First-principles data

LaYGeI2 [R3m] was studied in PBE+D3(BJ), where its conventional cell volume (hexagonal axes) equals 510.1 Å³ and its number of atoms in the cell equals 15.
Within HISS, CaN2Zr [#166] is found to have a conventional cell volume (hexagonal axes, Z = 3) of 157.3 Å³ and a volume per atom of 13.11 Å³.
Within r²SCAN, Fe2Hf [#227] is found to have a conventional cell volume (Z = 8) of 347.8 Å³.
Within r²SCAN, N3NbSnSr [#33] is found to have a conventional cell volume of 437.8 Å³ and a number of atoms in the cell of 24.
RuO2 [P42/mnm] was studied in r²SCAN, where its conventional cell volume equals 62.88 Å³ and its number of formula units Z equals 2.
Within r2SCAN+rVV10, Bi4Te2S [R-3m] is found to have a conventional cell volume (hexagonal axes) of 686.3 Å³ and a number of atoms in the cell of 21.
CdMg4O6Zn [#6] was studied in HSE06, where its conventional cell volume (12 atoms) equals 121.0 Å³.
Within PBE+D3(BJ), Al3As4B4GaN4 [#187] is found to have a conventional cell volume of 242.2 Å³ and a number of formula units Z of 1.
Within r²SCAN, rosiaite-type manganese antimonate is found to have a conventional cell volume of 109.3 Å³, a number of formula units Z of 1 and a volume per atom of 12.15 Å³.
Within r²SCAN, B2 MoW is found to have a conventional cell volume of 31.52 Å³ and a number of formula units Z of 1.
Within PBEsol, BiO3V [#62] is found to have a conventional cell volume (Z = 4) of 233.4 Å³ and a volume per atom of 11.67 Å³.
nitratine (sodium nitrate) [#167] was studied in PBE, where its conventional cell volume (hexagonal axes, Z = 6) equals 393.3 Å³ and its volume per atom equals 13.11 Å³.
Within r²SCAN, B4H2O7 [#4] is found to have a conventional cell volume of 183.3 Å³ and a number of formula units Z of 2.
Within PET-OMat-S+D3(BJ) (machine-learned potential), GaIn3S2Se2 [#156] is found to have a conventional cell volume of 213.2 Å³ and a number of formula units Z of 1.
Within r²SCAN, AuGa3Sc2 [#156] is found to have a conventional cell volume (6 atoms) of 109.7 Å³ and a volume per atom of 18.28 Å³.
alpha-lithium aluminate was studied in LDA, where its conventional cell volume (hexagonal axes) equals 94.74 Å³ and its number of formula units Z equals 3.
Within PBEsol, ZrSiC2 [P3m1] is found to have a conventional cell volume of 158.1 Å³, a number of atoms in the cell of 12 and a volume per atom of 13.18 Å³.
Within LDA, MgCdZn2O4 [P1] is found to have a conventional cell volume of 314.8 Å³ and a number of atoms in the cell of 24.
Within MACE-MPA-0 (machine-learned potential), Al4S2Se3 [#12] is found to have a conventional cell volume (18 atoms) of 357.8 Å³ and a volume per atom of 19.88 Å³.
Within r2SCAN+rVV10, Ga2NiSb3 [#156] is found to have a conventional cell volume (Z = 13) of 1900 Å³.
Within HSE06, KPSSe2 [#71] is found to have a conventional cell volume of 612.1 Å³ and a number of formula units Z of 4.
Within PBEsol, NaCsSeO4 [I-4] is found to have a conventional cell volume of 325.2 Å³ and a number of atoms in the cell of 14.
Within r²SCAN, BHf3Si3W2 [#193] is found to have a conventional cell volume of 270.9 Å³ and a number of atoms in the cell of 18.
Within r²SCAN, GaGe3Pd4Sr2 [#115] is found to have a conventional cell volume of 197.6 Å³ and a number of atoms in the cell of 10.
Within SevenNet-0 (machine-learned potential), Al10Co4TaTi [#12] is found to have a conventional cell volume (32 atoms) of 447.7 Å³.
VNi9Al2 [P4/mmm] was studied in r²SCAN, where its conventional cell volume equals 130.7 Å³ and its number of atoms in the cell equals 12.
Within PBEsol, AsB4NP2 [#160] is found to have a conventional cell volume (hexagonal axes) of 256.0 Å³ and a number of formula units Z of 3.
Au3CaLa2Sn3 [#160] was studied in r²SCAN, where its conventional cell volume (hexagonal axes, 27 atoms) equals 716.0 Å³.
BiSb3Se2Te4 [#160] was studied in PBE+D3(BJ), where its conventional cell volume (hexagonal axes, 30 atoms) equals 903.7 Å³ and its volume per atom equals 30.12 Å³.
epsilon-Fe3Ge was studied in LDA, where its conventional cell volume (8 atoms) equals 88.06 Å³.
Within PBEsol, AuPd3Sn6 [#166] is found to have a conventional cell volume (hexagonal axes) of 654.0 Å³ and a number of formula units Z of 3.
Within r²SCAN, Au4BiPd4 [#139] is found to have a conventional cell volume of 308.9 Å³ and a number of formula units Z of 2.